First-principles data

* intermetallic BaPdSn6 in P4/mmm: DFT (r2SCAN) ρλ figure of merit along the worst transport axis 19.4 ×10⁻¹⁶ Ω m²
* europium niobium oxide (EuNb2O6) in Pnma: DFT (r2SCAN) formation energy relative to the convex hull 0.0 meV/atom, cohesive energy 6.70 eV per atom, ρ 6.20 g/cm^3
* cubic V3Sb(110) deposited on CaFe2O4-type strontium yttrium oxide (001): r²SCAN+rVV10 minimum distance across the interface d_min 1.85 Å, dipole potential step across the interface 2.10 eV
* sodium molybdenum thallium fluoride (NaMoTl2F6) in Fm-3m, -1% biaxial strain in the (111) plane: hybrid DFT (HSE06) calculated Eg 2.75 eV
* AuAsTe in P-1: r²SCAN+rVV10 44 component of the elastic stiffness tensor in Voigt notation 7.8 GPa, 55 component of the elastic stiffness tensor in Voigt notation 15.0 GPa, 66 component of the elastic stiffness tensor in Voigt notation 5.7 GPa, 14 component of the elastic stiffness tensor in Voigt notation 1.8 GPa, 15 component of the elastic stiffness tensor in Voigt notation -11.7 GPa, 16 component of the elastic stiffness tensor in Voigt notation 2.1 GPa
* BaPd3Ga2 in P6/mmm: DFT (r2SCAN) reflectivity at 450 nm 44 %, reflectivity at 550 nm 60 %, reflectivity at 633 nm 64 %, reflectivity at 650 nm 64 %
* m-HfO2, substitutional Ca impurity at the Hf site neighboring a substitutional Mg impurity at the Hf site: DFT (r2SCAN) (remark: the host may rearrange around Ca_Hf–Mg_Hf(-2)) metastable (2−/−) CTL above the VBM 0.56 eV, metastable (3−/2−) CTL above the VBM 1.19 eV
* terbium osmium boride (Tb2OsB6) in Pbam: DFT (r2SCAN) (remark: metallic, and in good metals electrons carry most of the heat) Pugh's ductility index (B/G) 1.10, vl 6.99 km s⁻¹, transverse acoustic velocity 4.48 km s⁻¹, average sound velocity 4.92 km s⁻¹, T_Debye 663 K, theoretical minimum κL 1.8 W/mK
* YPd6Ga4 in P-6m2: DFT (r2SCAN) electric field gradient Vzz at Y -4.94 ×10²¹ V/m², (Vxx − Vyy)/Vzz at the Y site 0.00
* ordered PtIn0.5Al0.5 in Pmmm: DFT (r2SCAN) NN Pt–Al separation 2.62 Å, nearest-neighbour In–In distance 2.87 Å
* HgAsP in R3m, mobile holes (h⁺): HSE06+SOC thermopower at 600 K for a doping level of 1e+18 cm⁻³ 583 μV/K, thermopower at 600 K for a doping level of 1e+19 cm⁻³ 399 μV/K, thermopower at 600 K for a doping level of 1e+20 cm⁻³ 203 μV/K, thermopower at 600 K for a doping level of 1e+21 cm⁻³ 58 μV/K
* ordered BaZr0.5Ti0.5N2 in P4mm: DFT (r2SCAN) (remark: signs depend on the cell's orientation) electronic contribution to the Pockels coefficient r51 1.52 pm/V, electronic contribution to the Pockels coefficient r13 1.40 pm/V, electronic contribution to the Pockels coefficient r33 1.82 pm/V